Compound & Symmetry & System & Method & Remark & net magnetization [Bohr magnetons per atom] & lab value \\
\hline
LiInNpCl6 & P-31c & - & r²SCAN+rVV10 & - & 0.33 & - \\
V$_3$Mo(PO$_4$)$_6$ & P1, triclinic & - & r²SCAN+U & - & 0.09 & - \\
Fe2RuTe3Se3 & Pmn21 & - & r²SCAN+rVV10 & - & 0.00 & - \\
hafnium sulfide Hf$_2$S & P6$_3$/mmc, hexagonal & - & PBEsol & - & 0.00 & - \\
TlSr2MnCl8 & P2/m & - & r²SCAN+U+rVV10 & - & 0.00 & - \\
cerium manganese iridium silicide CeMnIrSi$_2$ & I-4m2, tetragonal & - & r2SCAN & - & 0.00 & - \\
Rb$_2$N$_2$Cl & C2/m, monoclinic & - & vdW-DF3-opt2 & the magnetic order is undecided & 0.00 & - \\
Bi$_2$SeS$_2$ & R-3m, rhombohedral & - & r2SCAN & - & 0.00 & - \\
sodium magnesium tungsten oxide Na$_3$Mg$_2$WO$_6$ & C2/m, monoclinic & - & r²SCAN+U & - & 0.00 & - \\
intermetallic Ti$_6$FeZn$_5$ & Immm, orthorhombic & - & r2SCAN & - & 0.00 & - \\
cesium potassium tungsten oxide Cs$_3$KW$_2$O$_8$ & P-3m1, trigonal & - & r²SCAN+U & - & 0.00 & - \\
intermetallic LaMnGa & P4/nmm, tetragonal & - & MVS & - & 1.14 & - \\
V$_2$P$_5$O$_{16}$ & P2/c, monoclinic & - & r²SCAN+U & - & 0.13 & - \\
rubidium neptunium tin selenide Rb$_2$Np$_2$SnSe$_6$ & C2/m, monoclinic & - & r²SCAN+rVV10 & - & 0.00 & - \\
Pd14AlSn & P4/mmm & - & r2SCAN & - & 0.00 & - \\
intermetallic MnNi & P4/mmm, tetragonal & on the lattice of MnCu & rMS-RPBEl & - & 0.00 & - \\
zinc manganese tungsten sulfide Zn$_2$MnWS$_6$ & Pc, monoclinic & - & r²SCAN+rVV10 & - & 0.00 & - \\
Hf4FeP & P4/mcc & - & r2SCAN & - & 0.14 & - \\
calcium magnesium selenide Ca$_3$MgSe$_4$ & P4/mmm, tetragonal & - & r²SCAN+rVV10 & - & 0.00 & - \\
LuFePoO6 & P-31c & - & r²SCAN+U & - & 0.00 & - \\
NiCO$_5$ & P1, triclinic & spins up-down-up-down & HSE06 & - & 0.00 & - \\
Eu2UF8 & I4/mmm & - & r²SCAN+U & - & 1.45 & - \\
La2ScAs & I4/mmm & - & r2SCAN & - & 0.39 & - \\
ZrTiPt & Imma & - & r2SCAN & - & 0.00 & - \\
Rb$_2$Cu$_2$Si$_8$O$_{19}$ & P2$_1$/m, monoclinic & - & r²SCAN+U & - & 0.00 & - \\
titanium tin selenide TiSnSe$_2$ & R-3m, rhombohedral & - & r2SCAN & - & 0.00 & - \\
NiMnF6 & R-3 & - & r²SCAN+U & - & 0.62 & saturation moment per atom = 0.569 μB (LiSbF6 type, 4.2 K, magnetization vs 1/H) \\
lithium yttrium sulfide LiY$_2$S$_3$ & C2/m, monoclinic & - & r2SCAN & - & 0.00 & - \\
CaGa2AlON3 & P63mc & - & r2SCAN & - & 0.00 & - \\
C$_{34}$H$_{26}$Co$_2$N$_8$O$_{10}$ & P-1, triclinic & - & r²SCAN+rVV10 & - & 0.00 & - \\
cesium zinc fluoride CsZnF$_4$ & C2/c, monoclinic & - & r2SCAN & - & 0.00 & - \\
sodium copper telluride Na$_3$CuTe$_2$ & I4$_1$32, cubic & - & r²SCAN+rVV10 & - & 0.00 & - \\